DFT results

At the r2SCAN meta-GGA level, NdEr3S6 (P21/m) (at 600 K) shows a phonon frequency below which 50% of the heat is carried of 43 1/cm and a phonon frequency below which 90% of the heat is carried of 103 1/cm.
According to r²SCAN+rVV10, Sr4CaS5 (I4/mmm) (evaluated at temperature T = 300 K) has a phonon frequency below which 50% of the heat is carried of 62 1/cm and a phonon frequency below which 90% of the heat is carried of 132 1/cm.
According to r²SCAN+rVV10, Ta2Se (P4/nmm) (evaluated at temperature T = 300 K) has a phonon frequency below which 50% of the heat is carried of 74 1/cm and a phonon frequency below which 90% of the heat is carried of 149 1/cm.
According to r²SCAN+rVV10, SrLa2Se4 (Fd-3m) (evaluated at temperature T = 300 K) has a phonon frequency below which 50% of the heat is carried of 29 1/cm and a phonon frequency below which 90% of the heat is carried of 104 1/cm.
According to r²SCAN+rVV10, Bi3Se4Br (C2/m) (evaluated at temperature T = 300 K) has a phonon frequency below which 50% of the heat is carried of 23 1/cm and a phonon frequency below which 90% of the heat is carried of 72 1/cm.